DFT results

* Bi3TiO7 (C2221): HSE largest principal hole effective mass 1.4 m0, m*_DOS,h 0.42 m0, effective DOS N_v (T = 300 K) 6.9e+18 cm⁻³
* Ba3RuO7 (P4/mbm): HSE06 + spin-orbit coupling largest principal hole effective mass 2.3 m0, m*_DOS,h 2.9 m0, effective DOS N_v (T = 300 K) 1.2e+20 cm⁻³
* Ag3BiCd2O6 (C2/m): HSE06 + spin-orbit coupling largest principal hole effective mass 2.4 m0, m*_DOS,h 6.7 m0, effective DOS N_v (T = 300 K) 4.3e+20 cm⁻³
* BiInS (#12): HSE06 + spin-orbit coupling largest principal hole effective mass 3.6 m0, m*_DOS,h 0.69 m0, effective DOS N_v (T = 300 K) 1.4e+19 cm⁻³